ordered SnS0.75Te1.25 in Pm by vdW-DF-cx => volume of the conventional unit cell 342.8 Å³, number of atoms in the cell 12, volume per atom 28.57 Å³
Fe6CoNi in Amm2 by GGA-PBEsol => volume of the conventional unit cell (Z = 2) 176.0 Å³
CsAs3O8 in C2/c by r2SCAN+rVV10 => volume of the conventional unit cell 696.0 Å³, number of atoms in the cell 48
Mg3CuZn2CdSi2 in Amm2 by GGA-PBEsol => volume of the conventional unit cell 305.6 Å³, number of atoms in the cell 18
Ba3Sc(BO3)3 in R-3 by r²SCAN => volume of the conventional unit cell (hexagonal axes) 1317 Å³, number of atoms in the cell 96, volume per atom 13.72 Å³
V2Ga5 in P4/mbm by r²SCAN => volume of the conventional unit cell (14 atoms) 216.3 Å³
C22H12S4 in P-1 by HSE06+D3 => volume of the conventional unit cell (Z = 2) 852.8 Å³
HfZr3O8 in Cmmm by PET-OMAD-S+D3(BJ) (machine-learned potential) => volume of the conventional unit cell 298.8 Å³, number of atoms in the cell 24, volume per atom 12.45 Å³
Y4GaSi3 in Cm by r²SCAN => volume of the conventional unit cell 356.2 Å³, number of atoms in the cell 16
V2MoCr3 in Cmmm by r²SCAN => volume of the conventional unit cell 156.7 Å³, number of atoms in the cell 12
Nb6Mo3Rh in P2_1/m by r²SCAN => volume of the conventional unit cell 335.4 Å³, number of atoms in the cell 20, volume per atom 16.77 Å³
CsNb30C15O6 in C2/m by r²SCAN => volume of the conventional unit cell (Z = 2) 1513 Å³
Cs2GeCl5I in I4mm by r²SCAN => volume of the conventional unit cell (Z = 2) 599.7 Å³
ZnGa2As2PH3S in Cmc2_1 by HSE => volume of the conventional unit cell (Z = 4) 741.2 Å³
ordered Sc0.5Ga0.5N in P4/mmm by GGA-PBE => volume of the conventional unit cell (4 atoms) 43.59 Å³, volume per atom 10.90 Å³
Ti2CoNiSi2 in R3m by GGA-PBEsol => volume of the conventional unit cell (hexagonal axes, 18 atoms) 257.6 Å³
Ba2P7Cl in P2_1/m by HSE => volume of the conventional unit cell (20 atoms) 518.0 Å³, volume per atom 25.90 Å³
SnPbSeTe in C2 by r²SCAN => volume of the conventional unit cell 509.9 Å³, number of atoms in the cell 16
AlPaWO7 in R3m by r²SCAN => volume of the conventional unit cell (hexagonal axes) 674.4 Å³, number of atoms in the cell 30
Cd2Be3S3Se2 in R3m by GGA-PBEsol => volume of the conventional unit cell (hexagonal axes) 572.2 Å³, number of atoms in the cell 30, volume per atom 19.07 Å³
Bi2AsTe in R-3m by TM => volume of the conventional unit cell (hexagonal axes) 349.6 Å³, number of atoms in the cell 12
Cs2CuScBr6 in P4/mmm by WC => volume of the conventional unit cell (10 atoms) 303.4 Å³, volume per atom 30.34 Å³
Ca2SnO4 (calcium orthostannate) in Cmce by r²SCAN => volume of the conventional unit cell (28 atoms) 379.3 Å³, volume per atom 13.55 Å³
GaAlS3 in Cm by GGA-PBE => volume of the conventional unit cell (20 atoms) 398.5 Å³
MnFe5Ni2 in P4_2/mmc by GGA-PBEsol => volume of the conventional unit cell (16 atoms) 174.9 Å³, volume per atom 10.93 Å³
K2MnC2O6 in Fdd2 by PBE+U => volume of the conventional unit cell (88 atoms) 1439 Å³
Al2Ir in I4_1/amd by GGA-PBEsol => volume of the conventional unit cell (12 atoms) 185.2 Å³
Na2YScS4 in P2/m by r²SCAN => volume of the conventional unit cell 171.3 Å³, number of atoms in the cell 8
CsCl-type PdIn by MACE-MPA-0 (machine-learned potential) => volume of the conventional unit cell 35.67 Å³, number of atoms in the cell 2, volume per atom 17.84 Å³
hexagonal neodymium phosphate by r²SCAN => volume of the conventional unit cell 279.9 Å³, number of atoms in the cell 18, volume per atom 15.55 Å³
AuNCO in Cmcm by PET-OMAD-S (machine-learned potential) (remark: doubtful: it relaxed to a cell whose proportions differ from the given one's by over 8%) => volume of the conventional unit cell 261.4 Å³, number of atoms in the cell 16
KCoO2 in I-42d by r2SCAN+U => volume of the conventional unit cell (Z = 4) 236.3 Å³